Q: What does DFT (r2SCAN) give for corundum V2O3 in R-3c (+1% biaxial strain in the (11-20) plane)?
A: The net magnetization is 0.80 μ_B/atom.

Task: estimate the DFT (r2SCAN) result for Nb3Si2 in P4/mbm.
Answer: plasma frequency ωp 4.1 eV, root mean square electron velocity on the Fermi surface 0.39 ×10⁶ m/s, total DOS at the Fermi level (both spins) 0.66 per eV per atom, electron-phonon coupling strength 0.67, transport electron-phonon coupling constant 0.66 and energy below which phonons contribute 50% of the transport coupling constant λtr 20 meV